TiCoSi in Pnma, (001) surface, ending in Ti over Si
functional: r2SCAN meta-GGA
μ$_{loc}$ (topmost Co atoms): 1.16 Bohr magnetons

MoNiO$_4$ (011) surface in Cmcm, terminated by 3 O, with O beneath
functional: r²SCAN+U
μ$_{loc}$ (topmost Ni atoms): 1.65 Bohr magnetons

orthorhombic Al$_6$Mn (110) surface, Al-terminated, with 2 Al beneath
functional: r2SCAN meta-GGA
μ$_{loc}$ (topmost Mn atoms): 2.68 Bohr magnetons

CrH$_{16}$C$_8$O$_2$Br$_2$ (010) surface in P$\bar{1}$, terminated by half a layer of H, with half a layer of H and HC beneath
functional: r²SCAN+rVV10
μ$_{loc}$ (topmost Cr atoms): 3.13 Bohr magnetons

defect chalcopyrite Ga$_2$CoS$_4$ (001) surface, terminated by half a layer of Ga, with 2 S beneath
functional: r2SCAN meta-GGA
μ$_{loc}$ (topmost Co atoms): 2.19 Bohr magnetons